Computed values

## Zr6NiAs2 (P-62m)
DFT-r2SCAN results
bulk modulus: 130 GPa